Simulation summary

We ran DFT-PBEsol on CaSnCd2O4 (Pmm2) and found that its volume of the unit cell (Z = 1) is 140.6 Å³.
When BiGaTeCl4 (I-4) is calculated with r²SCAN+rVV10, the volume of the unit cell is 1715 Å³ and the number of atoms in the cell is 56.